CuAl3 [Pm-3m, No. 221]; PET-OMAD-S (machine-learned potential); cell volume V 58.83 Å³; number of atoms in the cell 4
MgRu3Sb3 [P2_1/c, No. 14]; r2SCAN+rVV10; cell volume V (56 atoms) 1051 Å³; volume per atom 18.77 Å³
LuRuO4 [P2_1/c, No. 14]; r2SCAN; cell volume (24 atoms) 278.6 Å³
Ag2HgPbS2Se2 [Fmm2, No. 42]; PET-OMat-S (machine-learned potential); cell volume (32 atoms) 895.8 Å³
TiW2 [Fmmm, No. 69]; PET-MAD-S 1.6 (machine-learned potential); volume of the conventional unit cell 193.0 Å³; number of formula units Z 4; volume per atom 16.08 Å³
cubic SrZrO3 [Pm-3m, No. 221]; vdW-DF; unit cell volume (Z = 1) 74.95 Å³
Sr2AuN [R3m, No. 160]; HSE06; unit-cell volume (hexagonal axes, Z = 3) 294.2 Å³; volume per atom 24.52 Å³
ε-InSe; rVV10; cell volume V (Z = 4) 245.3 Å³
Ba2CeInS5 [Cmc2_1, No. 36]; r2SCAN+rVV10; volume of the unit cell 983.5 Å³; number of atoms in the cell 36
Mg4AlGa3S10 [Cm]; r2SCAN+D3(BJ); volume of the unit cell (36 atoms) 709.9 Å³
Si3C [P-3m1]; PET-OMAD-S (machine-learned potential); unit cell volume (Z = 2) 116.2 Å³; volume per atom 14.52 Å³
La2TlTe [Cmcm, No. 63]; r2SCAN+D4; unit cell volume (Z = 4) 536.5 Å³
Ca4PNbS8 [C2/m, No. 12]; PBE; unit cell volume (28 atoms) 639.7 Å³; volume per atom 22.85 Å³
Hf5Co4Ru [P4/mmm]; r2SCAN; cell volume (10 atoms) 161.2 Å³
NbFeSb [F-43m, No. 216]; PBE; cell volume 210.9 Å³; number of formula units Z 4
KLi2SbS4 [I-42m, No. 121]; r2SCAN; cell volume V (Z = 2) 384.2 Å³
Ba31LaTi7BN32 [P1, No. 1]; r2SCANh; unit cell volume (Z = 1) 1517 Å³
Sn4S4Se3Te [P3m1]; PBE+D3(BJ); unit cell volume 295.2 Å³; number of atoms in the cell 12
Mo3N4 [R-3m]; r2SCAN; unit cell volume (hexagonal axes, 21 atoms) 204.5 Å³
CdAu2F8 [P422, No. 89]; r2SCAN; unit cell volume 168.4 Å³; number of formula units Z 1; volume per atom 15.31 Å³
Ca6Sn2O [Fm-3m]; SevenNet-l3i5 (machine-learned potential); cell volume V (36 atoms) 968.1 Å³
Mn3AuN [P-4m2, No. 115]; HSE06; unit-cell volume 69.82 Å³; number of formula units Z 1
In3Ga4P3As4 [R3m, No. 160]; PBEsol; conventional cell volume (hexagonal axes, 42 atoms) 1002 Å³; volume per atom 23.87 Å³
ZrTiMn4 [P-3m1, No. 164]; CHGNet 0.3.0 (machine-learned potential); volume of the conventional unit cell 162.4 Å³; number of atoms in the cell 12